Computed values

At the PBEsol level, Co2VSi in Fm-3m shows a current-weighted carrier mean free path ℓ (300 K) of 1.9 nm and a current polarization (j_maj − j_min)/(j_maj + j_min) of 69 %.

At the PBEsol level, L12 MnNi3 in Pm-3m shows a current-weighted carrier mean free path ℓ (300 K) of 20 nm and a current polarization (j_maj − j_min)/(j_maj + j_min) of 62 %.